Task: estimate the r²SCAN result for AgPaS4V [Imma].
Answer: mean Bader basin volume (Ag) 21.0 Å³, mean Bader basin volume (Pa) 18.9 Å³, mean Bader basin volume (V) 10.8 Å³ and mean Bader basin volume (S) 25.4 Å³